compound	space group	method	result
Ba$_2$GeTe$_2$S$_2$	P2$_1$/m, #11	r²SCAN+rVV10	u$_{rms}$(Te) along a at 298 K 0.129 Å; u$_{rms}$(Te) along b at 298 K 0.145 Å; rms displacement of Te along c at 298 K 0.112 Å; u$_{rms}$(S) along a at 298 K 0.121 Å; u$_{rms}$(S) along b at 298 K 0.104 Å; rms displacement of S along c at 298 K 0.121 Å
La$_3$Ni$_4$Ga$_2$	C2/m, #12	r2SCAN	u$_{rms}$(Ga) along a at 298 K 0.118 Å; u$_{rms}$(Ga) along b at 298 K 0.087 Å; rms displacement of Ga along c at 298 K 0.102 Å
LaZnInS3	Pnma	r2SCAN	u$_{rms}$(In) along a at 298 K 0.163 Å; u$_{rms}$(In) along b at 298 K 0.207 Å; rms displacement of In along c at 298 K 0.156 Å; u$_{rms}$(S) along a at 298 K 0.101 Å; u$_{rms}$(S) along b at 298 K 0.106 Å; rms displacement of S along c at 298 K 0.108 Å
collinsite (Ca$_2$Mg(PO$_4$)$_2$·2H$_2$O)	-	r2SCAN	u$_{rms}$(Ca) along a at 298 K 0.084 Å; u$_{rms}$(Ca) along b at 298 K 0.084 Å; rms displacement of Ca along c at 298 K 0.098 Å; u$_{rms}$(Mg) along a at 298 K 0.082 Å; u$_{rms}$(Mg) along b at 298 K 0.080 Å; rms displacement of Mg along c at 298 K 0.078 Å
Bi2CuO4	P4/ncc	r2SCAN	rms displacement of Bi along c at 298 K 0.093 Å; rms thermal displacement of Bi atoms normal to the c axis at 298 K 0.087 Å; rms displacement of Cu along c at 298 K 0.092 Å; rms thermal displacement of Cu atoms normal to the c axis at 298 K 0.081 Å; rms displacement of O along c at 298 K 0.107 Å; rms thermal displacement of O atoms normal to the c axis at 298 K 0.093 Å
alpha-chromic phosphate	-	r²SCAN+U	u$_{rms}$(Cr) along a at 298 K 0.059 Å; u$_{rms}$(Cr) along b at 298 K 0.056 Å; rms displacement of Cr along c at 298 K 0.059 Å; u$_{rms}$(P) along a at 298 K 0.062 Å; u$_{rms}$(P) along b at 298 K 0.056 Å; rms displacement of P along c at 298 K 0.058 Å
CaCdGe	P$\bar{6}$2m, #189	r2SCAN	rms displacement of Ca along c at 298 K 0.099 Å; rms thermal displacement of Ca atoms normal to the c axis at 298 K 0.096 Å; rms displacement of Cd along c at 298 K 0.116 Å; rms thermal displacement of Cd atoms normal to the c axis at 298 K 0.100 Å; rms displacement of Ge along c at 298 K 0.096 Å; rms thermal displacement of Ge atoms normal to the c axis at 298 K 0.088 Å
Mg$_2$In	P$\bar{6}$2m, #189	r2SCAN	rms displacement of Mg along c at 298 K 0.135 Å; rms thermal displacement of Mg atoms normal to the c axis at 298 K 0.122 Å; rms displacement of In along c at 298 K 0.146 Å; rms thermal displacement of In atoms normal to the c axis at 298 K 0.106 Å